Simulation summary

When SrGeTeO6 [P312, #149] is calculated with DFT (r2SCAN), the absolute value of the nuclear quadrupole coupling constant of oxygen is 6.23 MHz and the highest zero-field quadrupole resonance frequency of the O nuclei is 1.69 MHz.

We ran DFT (r2SCAN) on SnNiCoHf [F-43m, #216] and found that its abs. cross section per particle volume (small sphere in water, 400–700 nm) is 12 μm²/μm³ and its abs. cross section per particle volume (small sphere in water, 700–1350 nm) is 5.9 μm²/μm³.

We ran HSE06 + spin-orbit coupling on holes in Cu2ZnSiTeSe3 [Cm] and found that its max. power factor/τ (T = 300 K) is 15 ×10¹⁰ W/(m K² s), its max. power factor/τ (T = 600 K) is 40 ×10¹⁰ W/(m K² s) and its max. power factor/τ (T = 900 K) is 65 ×10¹⁰ W/(m K² s).

When ErSm2CeN4 [P2/m, #10] is calculated with DFT (r2SCAN), the formation enthalpy is -1.8 eV atom⁻¹.

When C4H6AuClN2 [P-1, #2] is calculated with r2SCAN+rVV10 shifted to the HSE06 gap, the E_onset (direct absorption, α = 1/μm) is 4.48 eV, the calculated E_onset − Eg is 0.05 eV, the E_onset (direct absorption, α = 10/μm) is 5.07 eV, the optical absorption coefficient for vertical transitions at a wavelength of 589 nm is 0.00 per μm and the ideal PCE at 0.5 μm absorber thickness (direct transitions only) is 0.0 %.

We ran r2SCAN+U on RhCuSr2O5 [Cmc2_1, #36] and found that its nearest-neighbour Cu–O distance is 1.82 Å, its nearest-neighbour Rh–O distance is 1.96 Å and its nearest-neighbour Sr–O distance is 2.50 Å.

When Np3PbCs4O12 [Im-3m, #229] is calculated with r2SCAN shifted to the HSE06 gap, the E_onset (direct absorption, α = 10/μm) is 3.93 eV, the optical absorption coefficient for vertical transitions at a wavelength of 589 nm is 0.00 per μm and the ideal PCE at 0.5 μm absorber thickness (direct transitions only) is 0.2 %.

When U3CeTl2O12 [R-3m, #166] is calculated with DFT (r2SCAN), the mean Bader atomic volume of thallium is 38.0 Å^3, the mean Bader atomic volume of cerium is 16.2 Å^3, the mean Bader atomic volume of uranium is 14.4 Å^3 and the mean Bader atomic volume of oxygen is 17.1 Å^3.

We ran r2SCAN+rVV10 shifted to the HSE06 gap on rock-salt CsH and found that its E_onset (direct absorption, α = 10/μm) is 3.94 eV, its optical absorption coefficient for vertical transitions at a wavelength of 589 nm is 0.00 per μm and its ideal PCE at 0.5 μm absorber thickness (direct transitions only) is 2.7 %.

When TlAcTe2 [R-3m] is calculated with r2SCAN+rVV10, the shear modulus of elasticity is 17 GPa and the Young's modulus is 43 GPa.

We ran r2SCAN+U on Mn4Ho8Ba5O21 [I4/m, #87] and found that its compression modulus is 128 GPa.

We ran DFT (r2SCAN) on NaCl-type ScO and found that its Fermi-level DOS projected onto Sc 3d orbitals (per eV per Sc atom) is 0.81 and its Fermi-level DOS projected onto O 2p orbitals (per eV per O atom) is 0.070.

We ran DFT (r2SCAN) on RuTa3 [P4/mmm, #123] and found that its unit-cell parameter a is 3.204 Å, its c is 6.569 Å, its calculated density is 15.86 g/cc, its mean distance to the closest neighbouring atom is 2.784 Å, its shortest Ta–neighbor distance in the first coordination shell is 2.770 Å and its first-shell Ta bond distance (max.) is 3.383 Å.

We ran hybrid DFT (HSE06) on VSc8Gd7O16 [R-3m, #166] and found that its calculated band gap Eg is 0.0 eV.

We ran DFT (r2SCAN) on Pt4IrRh3 [I4/mmm, #139] and found that its bandgap calculated with spin–orbit coupling (SOC) is 0.00 eV.

We ran DFT (r2SCAN) on Ru2Si3 [Pbcn, #60] and found that its vibrational frequency with the highest IR intensity is 433 cm^-1, its integrated IR intensity (strongest peak) is 1693 km/mol, its IR intensity summed over all modes is 7429 km/mol and its largest ωLO among the polar modes is 515 cm^-1.

When As on O's site in tetragonal BaTiO3 [P4mm] (site 1b at 0.5 0.5 0.04) is calculated with DD-RSH-CAM (remark: further charges may be stable; By its imaginary polar vibration the perfect crystal would distort at 0 K, and these numbers are for the undistorted form), the (3+/+) level relative to the valence band maximum is 2.96 eV, the (3+/+) level's depth below the conduction band minimum is 1.38 eV, the (+/-) level relative to the valence band maximum is 2.98 eV and the (+/-) level's depth below the conduction band minimum is 1.36 eV.

When amorphous Si61N39 at 2.836 g/cm³ is calculated with r2SCAN+rVV10 (remark: a learned potential made the glass), the Young's modulus is 188 GPa, the average atomic coordination is 3.61, the average nearest-neighbor bond length is 1.954 Å, the ΔE_form is -0.570 eV atom⁻¹ and the pressure (−Tr(σ)/3) is 2.3 GPa.

When TiY2Te4 [C2/m, #12] is calculated with r2SCAN+rVV10, the mean Bader atomic volume of yttrium is 16.3 Å^3, the mean Bader atomic volume of titanium is 13.4 Å^3 and the mean Bader atomic volume of tellurium is 42.4 Å^3.

When the (101) surface of SrRuZnP [P4/nmm] (11.1 Å film) is calculated with vdW-DF-C09 (remark: doubtful: it includes the strain energy of another functional's geometry), the specific surface energy is 1.0 J m-2.

We ran r2SCAN+U+rVV10 on ScCoKCl6 [C2, #5] and found that its site-resolved magnetic moment (Co) is 2.68 μ_B.

When AuRh2Zr [P4/mmm, #123] is calculated with DFT (r2SCAN) (remark: metallic, and in good metals electrons carry most of the heat), the Pugh's ductility index (B/G) is 2.13, the longitudinal elastic wave velocity (vl) is 5.16 km s⁻¹, the transverse sound velocity is 2.77 km s⁻¹, the average sound velocity is 3.10 km s⁻¹, the Debye characteristic temperature is 366 K and the κL,min is 0.94 W/m·K.

When LaAl3Br12 [P3121] is calculated with r2SCAN+rVV10, the band gap pressure coefficient is 184 meV/GPa, the calculated ∂Eg/∂(ln V) is -1.73 eV, the calculated slope of the minimum direct gap vs. ln(V/V0) is -1.74 eV and the bulk modulus of elasticity is 9.4 GPa.

We ran DFT (r2SCAN) on NiAsS [P2_13, #198] and found that its nickel electric field gradient (Vzz) is -1.46 ×10²¹ V/m², its η of the EFG at Ni is 0.00, its absolute value of the nuclear quadrupole coupling constant of nickel is 5.70 MHz, its highest zero-field quadrupole resonance frequency of the Ni nuclei is 2.85 MHz, its arsenic electric field gradient (Vzz) is 19.9 ×10²¹ V/m² and its η of the EFG at As is 0.00.